Calculated properties

Formula; Symmetry; Case; Method; Remark; Valence band maximum below the vacuum level [eV]
CaCoN; P42/mmc; (101) surface, ending in half a plane of Co over Ca, from the bulk band edges; r2SCAN meta-GGA; -; 2.61
LiAg3Ru2O6; C2/m; (010) surface, 4.4 Å film; HSE06 hybrid DFT; -; 5.83
Rb2Gd4Cu4S9(100) surface; C2/m; terminated by a half layer of S, with Rb beneath, from the bulk band edges; HSE06 hybrid DFT; -; 4.58
Mo2SSe2Te; Cm; two-dimensional (2D) nanosheet, 2 layers; DFT-LDA; doubtful; 5.49
TiSn3S2Se6; -; Te substituting for S (next to 2 Sn and 1 Ti) in a sheet, 25% Te; WC; doubtful; 5.80
SrGeN2; I-42d; (110) surface, 4.0 Å film; vdW-DF-cx; -; 3.42
CaMg(O2)2; P21/c; (001) surface; r2SCAN+rVV10; -; 4.76
Ba6Y2W3O18(01-12) surface; R-3m; Y-terminated, with BaO beneath, from the bulk band edges; r2SCAN meta-GGA; -; 3.33